With MACE-MPA-0+D3(BJ) (machine-learned potential), we obtain for Cs2Pt3S2Se2 (Fmm2) a volume of the unit cell (36 atoms) of 957.4 Å³.
Calculations on Sr3CaO8 (P2) with DFT-r2SCAN yield a volume of the unit cell (12 atoms) of 172.0 Å³.
Calculations on Li2MgPb (Fm-3m, no. 225) with DFT-PBEsol yield a volume of the unit cell of 306.1 Å³ and a number of formula units Z of 4.
Calculations on δ-lithium aluminate with DFT-r2SCAN yield a volume of the unit cell (Z = 4) of 124.2 Å³.
With DFT-r2SCAN, we obtain for Ca4IrGe (C2/c, no. 15) a volume of the unit cell of 671.5 Å³ and a number of formula units Z of 4.
With HSEsol, we obtain for Be5Ga4B6S20 (I-4, no. 82) a volume of the unit cell (70 atoms) of 1113 Å³.
Calculations on MnFeGa2Rh4O12 (P-6m2, no. 187) with r2SCAN+U yield a volume of the unit cell of 211.6 Å³ and a number of atoms in the cell of 20.
Calculations on Ca2AsI (R-3m) with PET-OMAD-S (machine-learned potential) yield a volume of the unit cell (hexagonal axes, 12 atoms) of 357.4 Å³.
With DFT-HSE06, we obtain for WRu2Co (Pmm2, no. 25) a volume of the unit cell of 104.1 Å³, a number of formula units Z of 2 and a volume per atom of 13.01 Å³.
With PET-OMat-S (machine-learned potential), we obtain for Ti3In (Pm-3m, no. 221) a volume of the unit cell of 72.33 Å³ and a number of atoms in the cell of 4.
Calculations on BaSr2V2O8 (R-3m) with DFT-PBE yield a volume of the unit cell (hexagonal axes) of 583.4 Å³, a number of atoms in the cell of 39 and a volume per atom of 14.96 Å³.
With DFT-r2SCAN, we obtain for ErPd3Zn2 (P6_3/mmc, no. 194) a volume of the unit cell (12 atoms) of 199.0 Å³ and a volume per atom of 16.58 Å³.
With GAM, we obtain for Sr4InGa5Si2 (Imm2, no. 44) a volume of the unit cell (24 atoms) of 650.5 Å³ and a volume per atom of 27.10 Å³.
Calculations on GdAg24AlRh6F48 (P-1, no. 2) with r2SCANh yield a volume of the unit cell (80 atoms) of 1115 Å³ and a volume per atom of 13.94 Å³.
With LAK, we obtain for SnSSe (Cc) a volume of the unit cell of 374.9 Å³ and a number of atoms in the cell of 12.
Calculations on RuRhGa2 (Fm-3m, no. 225) with DFT-PBEsol yield a volume of the unit cell of 213.5 Å³, a number of formula units Z of 4 and a volume per atom of 13.34 Å³.